At the r2SCAN+U level, Cr2UO6 [P-31m] (at 300 K) shows a cubic forces at classical thermal displacements percent of harmonic of 14, a four phonon percent of heat carrying phonons scattering of 2 and a tunnelling percent of conductivity of 1.

At the r2SCAN+rVV10 level, triclinic Tb₆OsI₁₀ [P1̄] (evaluated at temperature T = 600 K) shows a cubic forces at classical thermal displacements percent of harmonic of 26, a four phonon percent of heat carrying phonons scattering of 13 and a tunnelling percent of conductivity of 23.

At the r2SCAN meta-GGA level, orthorhombic Na₃Ca₂TaO₆ [Fddd] (evaluated at temperature T = 300 K) shows a cubic forces at classical thermal displacements percent of harmonic of 17, a four phonon percent of heat carrying phonons scattering of 9 and a tunnelling percent of conductivity of 9.

According to r2SCAN meta-GGA, orthorhombic Na₂MgSiO₄ [Pna2₁] (evaluated at temperature T = 300 K) has a cubic forces at classical thermal displacements percent of harmonic of 16, a four phonon percent of heat carrying phonons scattering of 36 and a tunnelling percent of conductivity of 47.

According to r2SCAN meta-GGA, BaB2O4 [R-3c] (at 300 K) has a cubic forces at classical thermal displacements percent of harmonic of 13.

According to r2SCAN meta-GGA, orthorhombic Li₂C₂ [Immm] (evaluated at temperature T = 300 K) has a cubic forces at classical thermal displacements percent of harmonic of 23.

According to r2SCAN+U, trigonal Ba₃NiSn₂O₉ [P3̄m1] (evaluated at temperature T = 300 K) has a cubic forces at classical thermal displacements percent of harmonic of 21, a four phonon percent of heat carrying phonons scattering of 6 and a tunnelling percent of conductivity of 13.

At the r2SCAN meta-GGA level, monoclinic Na₅PaS₅ [C2/m] (evaluated at temperature T = 300 K) shows a cubic forces at classical thermal displacements percent of harmonic of 21, a four phonon percent of heat carrying phonons scattering of 11 and a tunnelling percent of conductivity of 8.